Computed values

AlGaBaTe4 (No. 125), hydrogen at an interstitial site (H_i), in the growth that favours it most / r²SCAN+rVV10 with HSE06 band edges / defect formation energy at the valence band maximum (q = +1) 0.88 eV / defect formation energy at the valence band maximum (q = -1) 3.68 eV
Cu2CdSnTe3S (Cm), In on Cd's site, in the growth that favours it most / r²SCAN+rVV10 with HSE06 band edges / defect formation energy at the valence band maximum (q = +1) -0.01 eV / defect formation energy at the valence band maximum (q = 0) 0.70 eV / defect formation energy at the valence band maximum (q = -1) 2.08 eV
C14H13N5O5 (No. 2), chlorine substituting for oxygen (Cl_O), site 2i at 0.38 0.73 0.93, in equilibrium with the phases into which the crystal would decompose / r²SCAN+rVV10 with HSE06 band edges / defect formation energy at the valence band maximum (q = +1) 0.21 eV / defect formation energy at the valence band maximum (q = 0) 1.10 eV / defect formation energy at the valence band maximum (q = -1) 2.86 eV
CuSrSb (No. 194), oxygen substituting for antimony (O_Sb), in the growth that favours it most / r²SCAN+rVV10 with HSE06 band edges / defect formation energy at the valence band maximum (q = +1) 3.99 eV / defect formation energy at the valence band maximum (q = 0) 3.84 eV / defect formation energy at the valence band maximum (q = -1) 3.89 eV
C6H2PO2F5 (P21), O vacancy, site 2a at 0.26 0.17 0.03, in the growth that favours it most / r²SCAN+rVV10 with HSE06 band edges / defect formation energy at the valence band maximum (q = +2) 1.32 eV / defect formation energy at the valence band maximum (q = +1) 1.08 eV / defect formation energy at the valence band maximum (q = 0) 1.59 eV
3C-carborundum, tungsten substituting for silicon (W_Si), in the growth that favours it most / r²SCAN with HSE06 band edges / defect formation energy at the valence band maximum (q = +1) 2.54 eV / defect formation energy at the valence band maximum (q = 0) 4.43 eV / defect formation energy at the valence band maximum (q = -1) 7.30 eV
tetragonal silicon(IV) sulfide (No. 122), boron substituting for silicon (B_Si), in the growth that favours it most / r²SCAN with HSE06 band edges (remark: further charges may be stable) / defect formation energy at the valence band maximum (q = +1) 0.65 eV / defect formation energy at the valence band maximum (q = 0) 1.60 eV / defect formation energy at the valence band maximum (q = -1) 2.62 eV
AlBeLa3S7 (No. 173), gallium substituting for beryllium (Ga_Be), in the growth that favours it most / r²SCAN with HSE06 band edges / defect formation energy at the valence band maximum (q = +1) -2.04 eV / defect formation energy at the valence band maximum (q = 0) 0.92 eV
Ni3Cs2S4 (No. 194), sulfur vacancy (V_S), site 4e at 0 0 0.15, in the growth that favours it most / r²SCAN+rVV10 with HSE06 band edges / defect formation energy at the valence band maximum (q = +2) 1.36 eV / defect formation energy at the valence band maximum (q = +1) 0.44 eV / defect formation energy at the valence band maximum (q = 0) 1.15 eV / defect formation energy at the valence band maximum (q = -1) 3.13 eV
CuCaSb (No. 194), copper on the calcium site (Cu_Ca), in the growth that favours it most / r²SCAN with HSE06 band edges / defect formation energy at the valence band maximum (q = 0) 0.83 eV / defect formation energy at the valence band maximum (q = -1) 0.83 eV
VMgCuO4 (No. 63), iron substituting for magnesium (Fe_Mg), in the growth that favours it most / r²SCAN with HSE06 band edges / defect formation energy at the valence band maximum (q = -1) 2.90 eV
NdTlS2 (No. 166), thallium vacancy (V_Tl), in the growth that favours it most / r²SCAN+rVV10 with HSE06 band edges / defect formation energy at the valence band maximum (q = 0) 1.13 eV / defect formation energy at the valence band maximum (q = -1) 1.14 eV
half-Heusler RhZrSb, antimony vacancy (V_Sb), in the growth that favours it most / r²SCAN with HSE06 band edges / defect formation energy at the valence band maximum (q = +3) 4.16 eV / defect formation energy at the valence band maximum (q = +2) 3.57 eV / defect formation energy at the valence band maximum (q = +1) 3.22 eV / defect formation energy at the valence band maximum (q = 0) 3.87 eV / defect formation energy at the valence band maximum (q = -1) 4.68 eV / defect formation energy at the valence band maximum (q = -2) 5.65 eV
ScCuBaTe2Se (No. 63), copper vacancy (V_Cu), in the growth that favours it most / r²SCAN+rVV10 with HSE06 band edges / defect formation energy at the valence band maximum (q = +1) 1.20 eV / defect formation energy at the valence band maximum (q = 0) 0.64 eV / defect formation energy at the valence band maximum (q = -1) 0.66 eV
CuLa3GeS7 (No. 173), copper on the lanthanum site (Cu_La), in the growth that favours it most / r²SCAN with HSE06 band edges / defect formation energy at the valence band maximum (q = -1) 3.03 eV / defect formation energy at the valence band maximum (q = -2) 4.11 eV / defect formation energy at the valence band maximum (q = -4) 9.56 eV
ordered Ga0.125Al0.875N (No. 8), nitrogen vacancy (V_N), site 4b at 0.15 0.25 0.17, in the growth that favours it most / r²SCAN with HSE06 band edges / defect formation energy at the valence band maximum (q = -3) 19.97 eV
wurtzite magnesium telluride, tellurium vacancy (V_Te), in the growth that favours it most / r²SCAN+rVV10 with HSE06 band edges (remark: further charges may be stable) / defect formation energy at the valence band maximum (q = +2) -1.39 eV / defect formation energy at the valence band maximum (q = +1) 0.39 eV / defect formation energy at the valence band maximum (q = 0) 1.98 eV / defect formation energy at the valence band maximum (q = -1) 4.81 eV / defect formation energy at the valence band maximum (q = -2) 8.23 eV / defect formation energy at the valence band maximum (q = -3) 12.30 eV
Sc2CdSe4 (No. 227), hydrogen at an interstitial site (H_i), in the growth that favours it most / r²SCAN+rVV10 with HSE06 band edges (remark: further charges may be stable) / defect formation energy at the valence band maximum (q = +1) 0.74 eV / defect formation energy at the valence band maximum (q = -1) 3.38 eV
AlHg2CuS4 (No. 82), aluminum vacancy (V_Al), in the growth that favours it most / r²SCAN with HSE06 band edges / defect formation energy at the valence band maximum (q = +1) 1.45 eV / defect formation energy at the valence band maximum (q = -3) 4.51 eV
RbZn4B3O9 (No. 13), oxygen vacancy (V_O), site 4g at 0.04 0.25 0.89, in the growth that favours it most / r²SCAN with HSE06 band edges (remark: further charges may be stable) / defect formation energy at the valence band maximum (q = +2) -2.40 eV / defect formation energy at the valence band maximum (q = +1) 0.05 eV / defect formation energy at the valence band maximum (q = 0) 1.79 eV
GaCa6N5 (No. 193), nitrogen vacancy (V_N), site 4d at 1/3 2/3 0, in the growth that favours it most / r²SCAN with HSE06 band edges (remark: further charges may be stable) / defect formation energy at the valence band maximum (q = +2) -1.86 eV / defect formation energy at the valence band maximum (q = +1) -0.63 eV / defect formation energy at the valence band maximum (q = 0) 0.97 eV
KTP-type KSnO5P, praseodymium substituting for potassium (Pr_K), site 4a at 0.13 0.78 0.26, in the growth that favours it most / r²SCAN with HSE06 band edges (remark: further charges may be stable) / defect formation energy at the valence band maximum (q = +2) -4.17 eV / defect formation energy at the valence band maximum (q = 0) 3.44 eV
Nd(SO4)(OH) (neodymium sulfate hydroxide) (No. 14), nitrogen substituting for oxygen (N_O), site 4e at 0.2 0.07 0.95, in the growth that favours it most / r²SCAN with HSE06 band edges / defect formation energy at the valence band maximum (q = +3) -0.85 eV / defect formation energy at the valence band maximum (q = +1) 1.59 eV / defect formation energy at the valence band maximum (q = 0) 3.44 eV / defect formation energy at the valence band maximum (q = -1) 6.26 eV
Li2HfO3 (C2/c), Li vacancy, site 4e at 0 0.92 0.25, in the growth that favours it most / r²SCAN with HSE06 band edges (remark: further charges may be stable) / defect formation energy at the valence band maximum (q = +3) 0.65 eV / defect formation energy at the valence band maximum (q = +2) 1.13 eV / defect formation energy at the valence band maximum (q = +1) 2.22 eV / defect formation energy at the valence band maximum (q = 0) 1.98 eV / defect formation energy at the valence band maximum (q = -1) 3.13 eV
Ag2HgGeTe3Se (Cm), Te vacancy, site 2a at 0.67 0 0.21, in the growth that favours it most / r²SCAN+rVV10 with HSE06 band edges (remark: further charges may be stable) / defect formation energy at the valence band maximum (q = 0) 1.28 eV
MgSrBaSi2O7 (No. 4), nitrogen substituting for oxygen (N_O), site 2a at 0.35 0.33 0.74, in the growth that favours it most / r²SCAN with HSE06 band edges / defect formation energy at the valence band maximum (q = +1) 1.25 eV / defect formation energy at the valence band maximum (q = 0) 2.30 eV / defect formation energy at the valence band maximum (q = -1) 4.87 eV
columbite magnesium metaniobate, aluminum substituting for magnesium (Al_Mg), in the growth that favours it most / r²SCAN with HSE06 band edges (remark: further charges may be stable) / defect formation energy at the valence band maximum (q = +1) -3.84 eV / defect formation energy at the valence band maximum (q = 0) 0.45 eV
GeTe2O6 (No. 14), tellurium self-interstitial (Te_i), in the growth that favours it most / r²SCAN with HSE06 band edges (remark: further charges may be stable) / defect formation energy at the valence band maximum (q = -2) 12.46 eV
ordered CuIn0.5Al0.5Te2 (No. 121), magnesium substituting for copper (Mg_Cu), in the growth that favours it most / r²SCAN+rVV10 with HSE06 band edges (remark: further charges may be stable) / defect formation energy at the valence band maximum (q = +1) -0.10 eV / defect formation energy at the valence band maximum (q = 0) 1.07 eV
SnAg2SeS2 (No. 36), nitrogen substituting for sulfur (N_S), in the growth that favours it most / r²SCAN+rVV10 with HSE06 band edges / defect formation energy at the valence band maximum (q = +2) 3.77 eV / defect formation energy at the valence band maximum (q = +1) 3.42 eV / defect formation energy at the valence band maximum (q = 0) 3.57 eV / defect formation energy at the valence band maximum (q = -1) 4.33 eV
GaCd2AgSe4 (No. 121), gallium vacancy (V_Ga), in the growth that favours it most / r²SCAN+rVV10 with HSE06 band edges (remark: further charges may be stable) / defect formation energy at the valence band maximum (q = -3) 5.35 eV
ScYRb2Te4 (No. 10), zirconium substituting for yttrium (Zr_Y), in the growth that favours it most / r²SCAN+rVV10 with HSE06 band edges / defect formation energy at the valence band maximum (q = +1) -0.93 eV / defect formation energy at the valence band maximum (q = 0) 0.27 eV / defect formation energy at the valence band maximum (q = -1) 1.93 eV / defect formation energy at the valence band maximum (q = -2) 3.93 eV